Within r2SCAN shifted to the HSE06 gap, LaP3Si in P21/c, no. 14 is found to have a refractive index at long wavelengths of 3.27, an electronic permittivity of 10.7, a refractive index at 589 nm of 3.81, a birefringence at long wavelengths of 0.073, a birefringence at 589 nm of 0.382 and an onset of direct absorption at 1 per μm of 1.70 eV. Within r2SCAN shifted to the HSE06 gap, Bi2PdRuZr2 in I-42d, no. 122 is found to have a refractive index at long wavelengths of 4.27, an electronic permittivity of 18.3, a refractive index at 589 nm of 5.82, a birefringence at long wavelengths of 0.027, a birefringence at 589 nm of 0.062 and an onset of direct absorption at 1 per μm of 1.47 eV. Within r2SCAN shifted to the HSE06 gap, Tl2Ba(CO3)2 in R-3m is found to have a refractive index at long wavelengths of 1.85, an electronic permittivity of 3.42, a refractive index at 589 nm of 1.89, a birefringence at long wavelengths of 0.174, a birefringence at 589 nm of 0.190 and a Abbe number of 29. Within r2SCAN+rVV10 shifted to the HSE06 gap, ClH3K4 in Cmmm, no. 65 is found to have a refractive index at long wavelengths of 1.57, an electronic permittivity of 2.47, a refractive index at 589 nm of 1.61, a birefringence at long wavelengths of 0.001, a birefringence at 589 nm of 0.002 and a Abbe number of 23.